Computed values

Al3PdMg3Ge2 (P-62m, hexagonal); HSE06; volume of the unit cell (Z = 1) 158.5 Å³
AlBaRbF6 (F-43m, cubic); r2SCAN; volume of the unit cell (Z = 4) 543.6 Å³
BaPO3 (Fm-3m, cubic); HSE06; volume of the unit cell 469.4 Å³; number of formula units Z 8; volume per atom 11.74 Å³
La4Te3SeCl4 (Fmm2, orthorhombic); HSE06+D3(BJ); volume of the unit cell 1629 Å³; number of atoms in the cell 48
luzonite Ga3AlAs4; PBE; volume of the unit cell 191.1 Å³; number of formula units Z 1; volume per atom 23.89 Å³
Zn5Cd2S7 (R3m, rhombohedral); r2SCAN; volume of the unit cell (hexagonal axes, Z = 3) 887.3 Å³
In2Sc2As3F3 (C2, monoclinic); PET-MAD-S 1.6+D3(BJ) (machine-learned potential); volume of the unit cell (Z = 2) 431.8 Å³
HgRbLiTe (F-43m, cubic); PBEsol; volume of the unit cell (16 atoms) 487.2 Å³
RhLaSi (P4/nmm, tetragonal); BLYP; volume of the unit cell (Z = 2) 137.5 Å³
PtY2O5 (P42/m, tetragonal); r2SCAN; volume of the unit cell 432.6 Å³; number of atoms in the cell 32
CoRuZrSc (F-43m, cubic); HSE06 (remark: doubtful: a missing or small moment may come from starting with too little spin, or none); volume of the unit cell 257.6 Å³; number of formula units Z 4
PtSTe (P-6m2); optB88-vdW; volume of the unit cell 136.5 Å³; number of atoms in the cell 6
NaCeP4O12 (P21/c); r2SCAN+U; volume of the unit cell 957.6 Å³; number of atoms in the cell 72; volume per atom 13.30 Å³
AgCoLa2 (R-3m, rhombohedral); PBEsol; volume of the unit cell (hexagonal axes) 307.0 Å³; number of atoms in the cell 12
Ta2CoMg2O8 (C2/c, monoclinic); r2SCAN+U; volume of the unit cell 641.7 Å³; number of formula units Z 4
Mg2Pb3S3Se2 (R-3m); optB88-vdW; volume of the unit cell (hexagonal axes, 30 atoms) 727.8 Å³; volume per atom 24.26 Å³
spinel Al2CdSe4; PBE; volume of the unit cell 1319 Å³; number of atoms in the cell 56
Zn6CuNiBa2 (Fm-3m, cubic); r2SCAN; volume of the unit cell 858.4 Å³; number of formula units Z 4
La2Cu2Ag (Cmmm); r2SCAN; volume of the unit cell (10 atoms) 232.5 Å³
HfSnO4 (P-4m2); revTPSS; volume of the unit cell 67.52 Å³; number of atoms in the cell 6
PtRhScMg (F-43m, cubic); PET-MAD-S 1.6 (machine-learned potential); volume of the unit cell (Z = 4) 255.0 Å³
Ca6AuSb2 (P-62m); r2SCAN+rVV10; volume of the unit cell 269.8 Å³; number of formula units Z 1
Ca2AsBr (P3m1); PET-OMat-S (machine-learned potential); volume of the unit cell (Z = 1) 129.0 Å³
Sc32PdSe32S15 (Cm, monoclinic); r2SCANh; volume of the unit cell (Z = 2) 3702 Å³